Cu3TaTeSe2S [Cm], hole carriers; r²SCAN+SOC; highest power factor over relaxation time (300 K) 8.1 ×10¹⁰ W/(m K² s); highest power factor over relaxation time (600 K) 24 ×10¹⁰ W/(m K² s); highest power factor over relaxation time (900 K) 40 ×10¹⁰ W/(m K² s)
Ba2BiScO6 [Fm-3m], hole carriers; r²SCAN+SOC; highest power factor over relaxation time (300 K) 34 ×10¹⁰ W/(m K² s); highest power factor over relaxation time (600 K) 56 ×10¹⁰ W/(m K² s); highest power factor over relaxation time (900 K) 69 ×10¹⁰ W/(m K² s)
CdSb2O6 [P-31m], hole carriers; r²SCAN+SOC; highest power factor over relaxation time (300 K) 25 ×10¹⁰ W/(m K² s); highest power factor over relaxation time (600 K) 38 ×10¹⁰ W/(m K² s); highest power factor over relaxation time (900 K) 45 ×10¹⁰ W/(m K² s)
Mg3MoO6 [R-3], holes; r²SCAN+SOC (remark: The holes are so heavy that they may hop rather than move in bands, which the calculation assumes); highest power factor over relaxation time (300 K) 14 ×10¹⁰ W/(m K² s); highest power factor over relaxation time (600 K) 18 ×10¹⁰ W/(m K² s); highest power factor over relaxation time (900 K) 20 ×10¹⁰ W/(m K² s)